First-principles data

Task: estimate the DFT (r2SCAN) result for kravtsovite (Ag2PdS).
Answer: total magnetic moment 0.00 μB per formula unit

Task: estimate the DFT-PBEsol result for rhombohedral ZrTaCo3Ni intermetallic in R3m (remark: doubtful).
Answer: total magnetic moment 0.28 μB per formula unit

Q: What does DFT (r2SCAN) give for rhombohedral Sr2Ir3Pt intermetallic in R-3m?
A: The total magnetic moment is 0.68 μB per formula unit.

Q: What does DFT-PBE give for rhombohedral Ce5Ir13 intermetallic in R-3m?
A: The total magnetic moment is 0.00 μB per formula unit.

Task: estimate the TM result for orthorhombic Ru2Ir4CoCu intermetallic in C222 (remark: another spin order may be lower).
Answer: total magnetic moment 1.55 μB per formula unit

Task: estimate the vdW-DF2 result for VLuO3 perovskite.
Answer: total magnetic moment 2.0 μB per formula unit

Task: estimate the DFT-PBEsol result for NbRhSb in Pnma.
Answer: total magnetic moment 0.00 μB per formula unit

Q: What does DFT-PBEsol give for hexagonal EuAu5 intermetallic in P6/mmm?
A: The total magnetic moment is 6.96 μB per formula unit.

Task: estimate the DFT (r2SCAN) result for cubic Fe8Co16BeSn7 intermetallic in Fm-3m.
Answer: total magnetic moment 46.00 μB per formula unit

Q: What does r2SCAN+rVV10 give for monoclinic ZnBe2Te3 (zinc beryllium telluride) in Cc?
A: The total magnetic moment is 0.00 μB per formula unit.

Q: What does WC give for CaCu5-type lanthanum pentanickel (remark: doubtful: the smearing may have much effect on the result)?
A: The total magnetic moment is 0.69 μB per formula unit.

Q: What does r2SCAN+rVV10 give for monoclinic Rb5Cl5O4 in C2/m?
A: The total magnetic moment is 0.00 μB per formula unit.

Task: estimate the r2SCAN+rVV10 result for monoclinic CaBaGeS4 in P21/m.
Answer: total magnetic moment 0.00 μB per formula unit

Task: estimate the DFT (r2SCAN) result for tetragonal FeCo14Ge (iron cobalt germanide) in P4/mmm.
Answer: total magnetic moment 27.71 μB per formula unit

Q: What does r2SCAN+rVV10 give for monoclinic Au2Rb2P2Se6 in C2/m?
A: The total magnetic moment is 0.00 μB per formula unit.

Task: estimate the DFT (r2SCAN) result for BeAl3 in Pm-3m.
Answer: total magnetic moment 0.00 μB per formula unit

Task: estimate the HSEsol result for rhombohedral cadmium germanium nitride (CdGeN2) in R-3m.
Answer: total magnetic moment 0.00 μB per formula unit

Q: What does hybrid DFT (HSE06) give for monoclinic BiLaSrBaO6 in Pc?
A: The total magnetic moment is 0.00 μB per formula unit.

Q: What does DFT (r2SCAN) give for monoclinic Na2HgPdF6 (sodium mercury palladium fluoride) in P21/c?
A: The total magnetic moment is 0.00 μB per formula unit.

Task: estimate the DFT (r2SCAN) result for Ag2HfSiO5 in P212121.
Answer: total magnetic moment 0.00 μB per formula unit

Task: estimate the rev-vdW-DF2 result for CdCl2-type nickel chloride (remark: other calculations of this phase find no net moment).
Answer: total magnetic moment 2.00 μB per formula unit

Task: estimate the DFT (r2SCAN) result for cubic V6NiSb (vanadium nickel antimonide) in Pm-3.
Answer: total magnetic moment 3.85 μB per formula unit

Q: What does DFT (r2SCAN) give for monoclinic Ca11BaSi4Se10 in P21/m?
A: The total magnetic moment is 0.00 μB per formula unit.

Task: estimate the optB86b-vdW result for trigonal VMoSeTe3 in P3m1 (remark: another spin order may be lower).
Answer: total magnetic moment 0.86 μB per formula unit

Task: estimate the r2SCAN+rVV10 result for Sr2CuAlO4 in P4/mmm.
Answer: total magnetic moment 0.00 μB per formula unit

Task: estimate the DFT (r2SCAN) result for NaScHfO4 in Pmc21.
Answer: total magnetic moment 0.00 μB per formula unit

Q: What does AM05 give for hexagonal TiNi7 intermetallic in P-6m2?
A: The total magnetic moment is 1.29 μB per formula unit.

Task: estimate the DFT-PBEsol result for tetragonal VFe2Rh intermetallic in I4/mmm (remark: doubtful; another spin order may be lower).
Answer: total magnetic moment 1.93 μB per formula unit

Task: estimate the DFT (r2SCAN) result for Fe2NiPtN in P4/mmm.
Answer: total magnetic moment 6.7 μB per formula unit

Task: estimate the r2SCAN+rVV10 result for rhombohedral Zr2AsP in R-3m.
Answer: total magnetic moment 0.00 μB per formula unit

Q: What does DFT (r2SCAN) give for CuZnS2 in R3m?
A: The total magnetic moment is 0.00 μB per formula unit.

Q: What does DFT (r2SCAN) give for monoclinic sodium tetrafluoroferrate (NaFeF4) in P21/c?
A: The total magnetic moment is 0.00 μB per formula unit.